Calculated properties

* Ba3O18P4V2 (space group P-1, no. 2), at a temperature of 300 K: r2SCAN median group velocity of heat-carrying phonons along the direction of lowest thermal conductivity 1.4 km/s, median lifetime of the phonons responsible for heat conduction along the hardest heat-flow direction 3.4 ps